Simulation summary

compound  space group  system  functional  enthalpy of formation [eV per atom]  measured
TiP2S8  P-4n2, tetragonal  -  r²SCAN+rVV10  -0.57  -
MgPd8Cu2  C2/m  -  DFT-r2SCAN  -0.21  -
ordered Ba1.5Sr0.5Zn  P4/mmm, tetragonal  -  DFT-r2SCAN  -0.12  -
rock-salt YAs  Fm-3m  -  r²SCAN+rVV10  -1.83  formation enthalpy -77.4 kcal/mol (NaCl structure)
Cs2YBi  Cmcm, orthorhombic  -  DFT-r2SCAN  -0.44  -
Tl3Bi3ZrTe8  R-3m, rhombohedral  -  r²SCAN+rVV10  -0.46  -
MgPd6Zn5  Cmmm  -  DFT-r2SCAN  -0.62  -
Ra3ZnGe2O8  P-3m1, trigonal  -  DFT-r2SCAN  -2.37  -
CaPdAs  I41md, tetragonal  -  DFT-r2SCAN  -1.06  -
VWNbRu  F-43m, cubic  -  PET-OMAD-S (machine-learned potential)  -0.08  -
In2HfI6  R-3, rhombohedral  -  r²SCAN+rVV10  -0.81  -
CoV3O8  Iba2, orthorhombic  -  r²SCAN+U  -2.22  -
Ba2Mg2Ag  C2/c  -  DFT-r2SCAN  -0.10  -
YCdZn2P3  Cmc21, orthorhombic  -  DFT-PBEsol  -0.59  -
K3FeNp2O9  P-3m1, trigonal  -  DFT-r2SCAN  -2.58  -
Sc2IrO6  P42/mnm  -  DFT-PBEsol  -2.26  -
Zr3C2  P-3m1, trigonal  -  TM  -0.84  -
ordered ScAs0.5P0.5  Fd-3m, cubic  -  DFT-r2SCAN  -1.64  -
CsCuGeTe3  P4cc, tetragonal  -  DFT-HSE06  -0.45  -
NiIrGe2  Pmc21, orthorhombic  1 + 1 superlattice  MACE-MPA-0 (machine-learned potential)  -0.31  -
ordered CSi0.25Ge0.75  R3m, rhombohedral  -  MACE-MPA-0 (machine-learned potential)  0.77  -
Ti2IrNi3  R-3m, rhombohedral  -  DFT-r2SCAN  -0.46  -
ordered Mg1.5Cd0.5OS  C2, monoclinic  -  DFT-PBEsol  -1.69  -
Cs3VO2S2  Imm2, orthorhombic  -  DFT-r2SCAN  -1.88  -